First-principles data

## Ta3Cu (space group P4/mmm)
EAM (force field) results
cell volume: 65.88 Å³
number of atoms in the cell: 4